DFT results

| compound | symmetry | system | functional | remark | result |
|---|---|---|---|---|---|
| ZnPtAsO6(0001) surface | P-31c | outermost layer a half layer of Zn, subsurface 3 O | r2SCAN meta-GGA | - | out-of-plane displacement of outer zinc atoms (positive away from the slab centre) -1.04 Å |
| Ba4AgAuO6(110) surface | Cmcm | outermost layer Ag, subsurface O and 2 Ba | r2SCAN meta-GGA | - | out-of-plane displacement of outer silver atoms (positive away from the slab centre) -0.26 Å |
| grossite CaAl4O7(100) surface | - | outermost layer O, subsurface Al | r2SCAN meta-GGA | - | out-of-plane displacement of outer oxygen atoms (positive away from the slab centre) -0.20 Å |
| SrTaF7(001) surface | P21/m | outermost layer a half layer of F, subsurface a half layer of F and TaF2 | r2SCAN meta-GGA | - | out-of-plane displacement of outer fluorine atoms (positive away from the slab centre) -0.06 Å |
| Ti5VC3(010) surface | C2/m | outermost layer 3 Ti, subsurface Ti4V2C6 | r2SCAN meta-GGA | - | out-of-plane displacement of outer titanium atoms (positive away from the slab centre) -0.13 Å |
| CaPd2F11(100) surface | I4/mcm | outermost layer a half layer of CaF, subsurface 2 F | r2SCAN meta-GGA | The work function lies outside the usual range, so it may be wrong | out-of-plane displacement of outer fluorine atoms (positive away from the slab centre) -0.03 Å; out-of-plane displacement of outer calcium atoms (positive away from the slab centre) -1.59 Å |
| Ge5Te4Se | C2/m | (11-1) surface, ending in half a plane of Se over Ge | r2SCAN+rVV10 | - | out-of-plane displacement of outer selenium atoms (positive away from the slab centre) -0.24 Å |
| CaZn | Cmcm | (110) surface, ending in Ca over Zn | r2SCAN meta-GGA | - | out-of-plane displacement of outer calcium atoms (positive away from the slab centre) -0.20 Å |
| Sc2FeSi2 | C2/m | (20-1) surface, ending in Sc over ScSi | r2SCAN meta-GGA | - | out-of-plane displacement of outer scandium atoms (positive away from the slab centre) -0.16 Å |
| NdMgSn(101) surface | I4/mmm | outermost layer a half layer of Mg, subsurface Nd | r2SCAN meta-GGA | - | out-of-plane displacement of outer magnesium atoms (positive away from the slab centre) -0.16 Å |
| CaCo2As2(103) surface | I4/mmm | outermost layer Co, subsurface As | r2SCAN meta-GGA | - | out-of-plane displacement of outer cobalt atoms (positive away from the slab centre) -0.43 Å |
| Cr3Ga(111) surface | Pm-3n | outermost layer a half layer of Ga, subsurface 3 Cr | r2SCAN meta-GGA | - | out-of-plane displacement of outer gallium atoms (positive away from the slab centre) -0.13 Å |
| cubic Laves phase GdMg2(110) surface | - | outermost layer a half layer of Mg, subsurface GdMg | r2SCAN meta-GGA | - | out-of-plane displacement of outer magnesium atoms (positive away from the slab centre) -0.15 Å |
| LaBN2 | P-1 | (1-10) surface, ending in half a plane of N over B | r2SCAN meta-GGA | - | out-of-plane displacement of outer nitrogen atoms (positive away from the slab centre) -0.39 Å |
| ZnMnSi2O6(110) surface | C2/c | outermost layer O, subsurface Mn | r2SCAN+U | - | out-of-plane displacement of outer oxygen atoms (positive away from the slab centre) 0.04 Å |
| Dy2Ni3B6(110) surface | Cmmm | outermost layer 2 B, subsurface Dy | r2SCAN meta-GGA | - | out-of-plane displacement of outer boron atoms (positive away from the slab centre) -0.16 Å |
| Mg2CdZn2Te5(001) surface | I-4m2 | outermost layer a half layer of Cd, subsurface Te | r2SCAN+rVV10 | - | out-of-plane displacement of outer cadmium atoms (positive away from the slab centre) -1.41 Å |
| SiTe2(100) surface | Ibam | outermost layer Te, subsurface Si | r2SCAN+rVV10 | - | out-of-plane displacement of outer tellurium atoms (positive away from the slab centre) 0.03 Å |
| TaRhP(001) surface | Pnma | outermost layer Ta, subsurface P | r2SCAN meta-GGA | - | out-of-plane displacement of outer tantalum atoms (positive away from the slab centre) -0.20 Å |
| Sc3IrZn3Ge2(10-10) surface | P-62m | outermost layer Sc, subsurface Ge | r2SCAN meta-GGA | - | out-of-plane displacement of outer scandium atoms (positive away from the slab centre) -0.17 Å |
| YCuSi | P63/mmc | (0001) surface, ending in half a plane of Y over CuSi | r2SCAN meta-GGA | - | out-of-plane displacement of outer yttrium atoms (positive away from the slab centre) -0.34 Å |
| ThCr2Si2-type SrPd2Sb2 | I4/mmm | (001) surface, ending in half a plane of Sr over Sb | r2SCAN meta-GGA | - | out-of-plane displacement of outer strontium atoms (positive away from the slab centre) -0.49 Å |
| RuIr2 | P-3m1 | (01-11) surface, ending in RuIr2 over RuIr2 | r2SCAN meta-GGA | - | out-of-plane displacement of outer iridium atoms (positive away from the slab centre) -0.05 Å; out-of-plane displacement of outer ruthenium atoms (positive away from the slab centre) -0.09 Å |
| Ca4MgSe5(10-17) surface | R-3m | outermost layer a half layer of Se, subsurface Ca, Se, Ca, Se and Mg | r2SCAN+rVV10 | - | out-of-plane displacement of outer selenium atoms (positive away from the slab centre) 0.25 Å |